Formula  Space group  Functional  Remark  Result
CaRh6Sb4  P-6m2  DFT (r2SCAN)  -  states at Fermi level with spin-orbit coupling 0.50 per eV per atom
Co1 Os1 Y1  Imma  DFT (r2SCAN)  -  states at Fermi level with spin-orbit coupling 0.48 per eV per atom; cohesive energy with spin-orbit coupling 5.76 eV/atom
C3 Sc2 Sn3 Ti4  C2/c  DFT (r2SCAN)  -  states at Fermi level with spin-orbit coupling 0.35 per eV per atom
Cu1 Hf1 Pt1  I4mm  DFT (r2SCAN)  -  states at Fermi level with spin-orbit coupling 0.33 per eV per atom; cohesive energy with spin-orbit coupling 5.80 eV/atom
CaMgAu4  C2/m  DFT (r2SCAN)  -  states at Fermi level with spin-orbit coupling 0.33 per eV per atom
Ba2 Ge1 Sn3 Zn4  P4̄m2  DFT (r2SCAN)  -  states at Fermi level with spin-orbit coupling 0.27 per eV per atom
TaSe2  P63mc  r2SCAN+rVV10  -  states at Fermi level with spin-orbit coupling 0.56 per eV per atom
Ge4 Mg3 Pt4  Immm  DFT (r2SCAN)  -  states at Fermi level with spin-orbit coupling 0.29 per eV per atom
Ta7W  R-3m  DFT (r2SCAN)  -  states at Fermi level with spin-orbit coupling 1.15 per eV per atom; cohesive energy with spin-orbit coupling 7.54 eV/atom
Zr3PtGa3  C2/m  DFT (r2SCAN)  -  states at Fermi level with spin-orbit coupling 0.48 per eV per atom
Ge1 Ir1 Tb1  Pnma  DFT (r2SCAN)  -  states at Fermi level with spin-orbit coupling 0.34 per eV per atom
Al2 Au4 Ca1 Sc1  R3̄m  DFT (r2SCAN)  -  states at Fermi level with spin-orbit coupling 0.36 per eV per atom
La2 Sn3 Zn2  Cmcm  DFT (r2SCAN)  -  states at Fermi level with spin-orbit coupling 0.22 per eV per atom
As3 Sn1  Pmm2  DFT (r2SCAN)  -  states at Fermi level with spin-orbit coupling 0.33 per eV per atom
Pt2 Ta1 V1  Cmmm  DFT (r2SCAN)  -  states at Fermi level with spin-orbit coupling 0.51 per eV per atom; cohesive energy with spin-orbit coupling 6.27 eV/atom
Ge2 Hf2 Ir1 Rh1  Pmc2₁  DFT (r2SCAN)  -  states at Fermi level with spin-orbit coupling 0.62 per eV per atom
Sr2Ag2BiAs  P-6m2  r2SCAN+rVV10  -  states at Fermi level with spin-orbit coupling 0.015 per eV per atom
Hf6 Sn2 Zn1  P6̄2m  DFT (r2SCAN)  -  states at Fermi level with spin-orbit coupling 0.70 per eV per atom
Al3 Ni1 Pt4 Y2  P4̄m2  DFT (r2SCAN)  -  states at Fermi level with spin-orbit coupling 0.49 per eV per atom; cohesive energy with spin-orbit coupling 5.47 eV/atom
Ni2 Yb1 Zn3  P6/mmm  DFT (r2SCAN)  -  states at Fermi level with spin-orbit coupling 1.01 per eV per atom
C1 Te2 Y6  P2₁/c  r2SCAN+rVV10  -  states at Fermi level with spin-orbit coupling 0.74 per eV per atom
GdReB4  Pbam  DFT (r2SCAN)  -  states at Fermi level with spin-orbit coupling 0.24 per eV per atom
Eu1 Pt2 Si2  P4/nmm  DFT (r2SCAN)  -  states at Fermi level with spin-orbit coupling 0.96 per eV per atom
Ho6MnTe2  P-62m  r2SCAN+rVV10  4f levels left out  states at Fermi level with spin-orbit coupling 0.57 per eV per atom
Co2 Hf1 Zr2  P4/mbm  DFT (r2SCAN)  -  states at Fermi level with spin-orbit coupling 1.09 per eV per atom; cohesive energy with spin-orbit coupling 5.43 eV/atom
Hf3 Pd2 Zn3  P6̄2m  DFT (r2SCAN)  -  states at Fermi level with spin-orbit coupling 0.72 per eV per atom
Ir1 Li5 O5  C2/m  DFT (r2SCAN)  -  states at Fermi level with spin-orbit coupling 0.11 per eV per atom; cohesive energy with spin-orbit coupling 4.32 eV/atom
Ba6 Bi2 P1 Se1  P2₁/c  r2SCAN+rVV10  -  states at Fermi level with spin-orbit coupling 0.36 per eV per atom
Bi2InTe4  R-3m  r2SCAN+rVV10  -  states at Fermi level with spin-orbit coupling 0.60 per eV per atom
B1 Rh3 Sn1  P4/mbm  DFT (r2SCAN)  -  states at Fermi level with spin-orbit coupling 0.18 per eV per atom
Au4 Cu2 Zn3  C2/m  DFT (r2SCAN)  -  states at Fermi level with spin-orbit coupling 0.26 per eV per atom
Mn12 Ta1  Fmm2  DFT (r2SCAN)  -  states at Fermi level with spin-orbit coupling 0.63 per eV per atom; cohesive energy with spin-orbit coupling 3.44 eV/atom